Compound  Symmetry  Case  Theory  Remark  Result
Mg3Zn4S2Se5  R3m  As incorporated on the S sublattice (next to 4 Zn), site fraction 1/6  DFT-PBEsol  doubtful: the moment doesn't fit the electron count, so bands are partly filled on this k-mesh  net spin magnetic moment per cell 0.750 μB; highest spin magnetic moment among all atomic sites 0.183 μB
Cd3ZnS4  Pm  neutral Cd vacancy (site 2 of 6), 32-atom cell  CAM-B3LYP  doubtful  net spin magnetic moment per cell 2 μB
Ca3MgO4  Pmmm  F substituting for O (site 2 of 3), 1 in 16  r2SCAN+D3(BJ)  doubtful  net spin magnetic moment per cell 0.348 μB; highest spin magnetic moment among all atomic sites 0.021 μB
Al5AsSb4  I-4  neutral Al vacancy (next to 4 Sb), 40 atoms per supercell  DFT (r2SCAN)  doubtful: the moment doesn't fit the electron count, so bands are partly filled on this k-mesh  net spin magnetic moment per cell 0.750 μB; highest spin magnetic moment among all atomic sites 0.072 μB
beta-GaS  P63/mmc  Sb substituting for S, 1 in 16  r2SCAN+D3(BJ)-ATM  doubtful  net spin magnetic moment per cell 0.403 μB; highest spin magnetic moment among all atomic sites 0.117 μB
Fe3PtNi4  R-3m  neutral Pt-on-Fe antisite, 32 atoms per supercell  DFT-PBEsol  doubtful  net spin magnetic moment per cell 40.66 μB
Sr2SnO4  P4_2/ncm  Mo incorporated on the Sn sublattice, site fraction 1/4  DFT (LDA)  -  net spin magnetic moment per cell 2 μB
ZrSiO4  I41/amd  Rh substituting for Si, 25% Rh  DFT-PBEsol  -  net spin magnetic moment per cell 1 μB; highest spin magnetic moment among all atomic sites 0.468 μB
ZnAl2SnO6  R3  neutral Zn-on-Al antisite (site 2 of 2), 40-atom cell  r2SCAN+D3(BJ)-ATM  -  net spin magnetic moment per cell 1 μB; highest spin magnetic moment among all atomic sites 0.105 μB
m-LaVO4  -  Ce incorporated on the La sublattice, site fraction 1/4  PBEsol+SOC  -  net spin magnetic moment per cell 0.926 μB; highest spin magnetic moment among all atomic sites 0.817 μB; maximum absolute site-resolved orbital moment m_orb 0.634 μB
Al5P2Sb3  Imm2  neutral Sb vacancy (site 1 of 2), 30 atoms per supercell  r2SCAN+rVV10  -  net spin magnetic moment per cell 1 μB; highest spin magnetic moment among all atomic sites 0.122 μB